Computed values

NdNiAl in P-62m was studied in r2SCAN meta-GGA, where its elastic stiffness constant C11 equals 120 GPa, its elastic stiffness constant C12 equals 57.8 GPa, its elastic stiffness constant C13 equals 73.9 GPa, its elastic stiffness constant C33 equals 147 GPa and its elastic stiffness constant C44 equals 50.7 GPa.

Li2AgSn in Fm-3m was studied in r2SCAN meta-GGA, where its DOS(EF) (with SOC) equals 0.28 per eV per atom.

Within r2SCAN meta-GGA, Y5GeSe4 in Immm is found to have a ⟨V_Bader⟩(Y) of 16.1 Å^3, a ⟨V_Bader⟩(Ge) of 34.4 Å^3 and a ⟨V_Bader⟩(Se) of 32.0 Å^3.

A Cd vacancy defect in Ag2CdGeTeSe3 in Cm was studied in r2SCAN+rVV10 with HSE06 band edges, where its number of singly occupied orbitals in the 0 charge state equals 0.00, its number of singly occupied orbitals in the -1 charge state equals 1 and its number of singly occupied orbitals in the -2 charge state equals 0.00.

SnSi5C6 in P-4m2 was studied in r2SCAN meta-GGA, where its lowest optical-branch frequency at the BZ center (negative for an imaginary mode) equals 132.2 cm^-1, its average κL at 300 K equals 158.1 W/(m·K), its phonon thermal conductivity κph in the plane normal to c at 300 K equals 200.7 W/(m·K), its κL along the c axis at 300 K equals 72.91 W/(m·K) and its κl,avg (300 K, no isotope scattering) equals 195.9 W/(m·K).

CuPdO2 in Pmna (at a temperature of 300 K) was studied in r2SCAN meta-GGA, where its phononic part of the thermal conductivity equals 60 W/(m·K), its isotopically pure lattice thermal conductivity equals 64 W/(m·K), its lattice thermal conductivity at a crystallite size of 100 nm equals 24 W/(m·K), its lattice thermal diffusivity equals 22 mm²/s, its isochoric heat capacity Cv equals 2.77 MJ/(m³ K) and its mode-heat-capacity-weighted average anharmonic linewidth as a percentage of frequency equals 0.55.

A neutral S vacancy defect (site 1 of 3) in La3VAlS7 in P6_3 (pure-element reservoirs, 24-atom supercell) was studied in DFT (PBEsol) (remark: not the ground state), where its defect formation enthalpy ΔHf equals 3.68 eV.

melt-quenched amorphous Ge11As16Te73 was studied in r2SCAN+rVV10 (remark: a learned potential made the glass), where its density ρ equals 5.49 g/cc.

Cd4Hg3S6Se in R3m was studied in PET-MAD-S 1.6+D3(BJ) (machine-learned potential), where its ΔHf equals -0.59 eV/atom.

Within r2SCAN+rVV10, Ba2SrInO in P4/mmm is found to have an elastic stiffness constant C11 of 63.8 GPa, an elastic stiffness constant C12 of 17.9 GPa, an elastic stiffness constant C13 of 28.8 GPa, an elastic stiffness constant C33 of 72.7 GPa, an elastic stiffness constant C44 of 24.3 GPa and an elastic stiffness constant C66 of 22.0 GPa.

Within r2SCAN meta-GGA, CaRh2PdGa4 in R-3m is found to have an interband part of Im ε(ω) at a photon energy of 3 eV of 8.2 and an interband part of Im ε(ω) at a photon energy of 5 eV of 5.6.

Within r2SCAN meta-GGA, PrCrB4 in Pbam is found to have a shear modulus G of 181 GPa, a Young's modulus of 410 GPa, a Poisson coefficient of 0.14, a density ρ of 6.09 g/cc, a bulk modulus (K) of 187 GPa and a universal elastic anisotropy index of 0.11.

Rb2PbSe2O8 in R-3m was studied in HSE06+BSE, where its lowest direct exciton binding energy equals 1.815 eV, its energy of the first bright exciton equals 3.895 eV and its n at 589 nm including e–h interaction equals 1.897.

Ga5AlP6 in P3m1 was studied in DD-r2SCANH, where its calculated lowest direct band-gap energy E_dir equals 2.418 eV.

Bi2Se3 monolayer contacted by V(110) was studied in r2SCAN+rVV10 (remark: the sheet didn't stay whole), where its unrelaxed work of adhesion equals 4.56 J/m², its equilibrium interlayer distance deq equals 1.83 Å, its work function Φ of the contact equals 4.96 eV and its change in vacuum level upon adsorption of the 2D material equals 0.00230 eV.

Within HSE06 hybrid DFT, the (110) surface of Zn4B6O12Te in I-43m (terminated by half a layer of B over 2 O, from the bulk band edges) is found to have a CBM depth below vacuum of 1.86 eV.

Pnma BeAl2O4(010) on F-43m SiC(110) was studied in r2SCAN+rVV10 with HSE06 band edges, where its valence band offset ΔEv (positive if lower in SiC) equals -3.39 eV and its conduction band offset ΔEc (positive if lower in SiC) equals 2.79 eV.

Ba2ZnP2 in Cmc2_1 was studied in PET-OMAD-S (machine-learned potential), where its bulk modulus equals 36 GPa.

silver fluorosulfonate (AgSO3F) in P2_1 was studied in r2SCAN meta-GGA, where its elastic stiffness constant C46 equals -0.2 GPa.

Within r2SCAN meta-GGA, RbBaPdF6 in Imma is found to have an electron DOS effective mass of 4.6 m0, a NC (300 K) of 2.5e+20 cm⁻³, a CB1–CB2 separation within the CBM spin channel of 0.05 eV, a hole effective mass mp* of 2.1 m0, a hole density-of-states effective mass of 8.1 m0 and an effective density of states at the valence band edge at 300 K of 5.8e+20 cm⁻³.

Within r2SCAN meta-GGA, AuRhS2 in R-3m is found to have an electron mass m* in the basal (ab) plane of 0.45 m0 and an effective mass of electrons along the crystallographic c axis of 0.27 m0.

Hf2LiGa in Fm-3m was studied in DFT (PBEsol), where its density of states within about 0.2 eV of the Fermi energy equals 0.485 states/eV per atom, its mean magnitude of the group velocity on the Fermi surface equals 3.457 10⁵ m/s, its G_Hill equals 40.32 GPa, its Hill Young's modulus EH equals 107.2 GPa, its elastic stiffness constant C11 equals 124.7 GPa and its elastic stiffness constant C12 equals 95.04 GPa.

Within r2SCAN meta-GGA, the (110) surface of La3YO6 in Ia-3 is found to have a surface energy σ of 0.96 J/m².

Within r2SCAN meta-GGA, Co9CuPd2 in Immm is found to have a calculated bandgap of 0.00 eV.